Calculated properties

Task: estimate the MACE-MPA-0 (machine-learned potential) result for hexagonal FeTiGe (P63/mmc).
Answer: formation energy per atom -0.4 eV per atom

Q: What does r²SCAN give for CaRu3B2 (P6/mmm)?
A: The formation energy per atom is -0.3 eV per atom.

Task: estimate the r2SCAN+rVV10 result for CrF3 (R-3c).
Answer: formation energy per atom -3.1 eV per atom
Experimentally, it has a formation enthalpy of -1110 kJ/mol (298 K).

Q: What does r²SCAN give for Pd9ZnIn2 (P4/mmm)?
A: The formation energy per atom is -0.4 eV per atom.

Task: estimate the r2SCAN+rVV10 result for trigonal Ti6Sc5B10C6 (P-3m1).
Answer: formation energy per atom -0.9 eV per atom

Q: What does r2SCAN+rVV10 give for monoclinic InY6Si2Se3 (C2/m)?
A: The formation energy per atom is -1.4 eV per atom.

Q: What does r2SCAN+rVV10 give for monoclinic BiBa6Se2Br3 (C2/m)?
A: The formation energy per atom is -2.0 eV per atom.

Task: estimate the rVV10 result for monoclinic SnZrS2TeSe (Pm) (superlattice with a 2 + 2 repeat).
Answer: formation energy per atom -0.8 eV per atom